Calculations on Hg2SnP2Se (I-4m2) with DFT-r2SCAN yield a total spin moment per formula unit of 0.00 μB. Calculations on potassium hexabromoosmate (P2$_{1}$/c, monoclinic) with r2SCAN+rVV10 yield a total spin moment per formula unit of 0.00 μB. With DFT (LDA), we obtain for Ni8Sn (I4/mmm) a total spin moment per formula unit of 2.21 μB. Calculations on Pd$_{3}$Co$_{2}$ (Cmmm, orthorhombic) with BEEF-vdW (remark: another spin order may be lower) yield a total spin moment per formula unit of 4.8 μB. Calculations on Ba$_{4}$In$_{6}$O$_{13}$ (Iba2, orthorhombic) with HSEsol yield a total spin moment per formula unit of 0.00 μB. Calculations on Mn$_{2}$GeB (Pmn2$_{1}$, orthorhombic) with DFT (LDA) (remark: another spin order may be lower) yield a total spin moment per formula unit of 2.67 μB. With r2SCAN+rVV10, we obtain for CaHfN$_{2}$ (R-3m, rhombohedral) a total spin moment per formula unit of 0.00 μB. With DFT-r2SCAN, we obtain for YPt3 (P63/mmc) a total spin moment per formula unit of 0.00 μB. Calculations on LiMgP (P4/nmm, tetragonal) with DFT-HSE06 yield a total spin moment per formula unit of 0.00 μB. With r2SCAN+rVV10, we obtain for Ru$_{5}$Rh$_{7}$ (Amm2, orthorhombic) a total spin moment per formula unit of 0.00 μB. With r2SCAN+U, we obtain for LaBi$_{3}$Fe$_{4}$O$_{12}$ (Pm, monoclinic) a total spin moment per formula unit of 0.00 μB. With r2SCAN+U, we obtain for SrCo$_{2}$TeO$_{6}$ (R3, rhombohedral) a total spin moment per formula unit of 0.00 μB. Calculations on ZrVBi (I4/mmm, tetragonal) with DFT-r2SCAN (remark: other calculations of this phase find no net moment) yield a total spin moment per formula unit of 0.75 μB. Calculations on Fe$_{2}$Rh$_{8}$PtAuGa$_{4}$ (I4/mmm, tetragonal) with WC (remark: another spin order may be lower) yield a total spin moment per formula unit of 7.90 μB. With DFT-r2SCAN, we obtain for Rb$_{2}$Sn$_{2}$O$_{3}$ (R-3m, rhombohedral) a total spin moment per formula unit of 0.00 μB. With DFT-PBE, we obtain for CsSnCl3 (R-3) a total spin moment per formula unit of 0.00 μB. With vdW-DF3-opt2, we obtain for Sb2Te3 (P-3m1) a total spin moment per formula unit of 0.00 μB. Calculations on V$_{2}$Ni$_{3}$ (Cmcm, orthorhombic) with DFT-HSE06 (remark: other calculations of this phase find no net moment) yield a total spin moment per formula unit of 3.58 μB. Calculations on LiBaTeF (P4/nmm, tetragonal) with r2SCANh yield a total spin moment per formula unit of 0.00 μB. Calculations on Na$_{3}$NiO$_{2}$ (P4$_{2}$/mnm, tetragonal) with DFT-HSE06 (remark: another spin order may be lower) yield a total spin moment per formula unit of 1.00 μB. Calculations on YIr2B2 (Fddd) with DFT-r2SCAN yield a total spin moment per formula unit of 0.00 μB. With r2SCAN+rVV10, we obtain for CaAs (P-62m, hexagonal) a total spin moment per formula unit of 0.00 μB. With r2SCAN+rVV10, we obtain for BaVTeO6 (P-31c) a total spin moment per formula unit of 0.00 μB. With DFT-r2SCAN, we obtain for BaMg6Si2 (P4/mmm) a total spin moment per formula unit of 0.00 μB.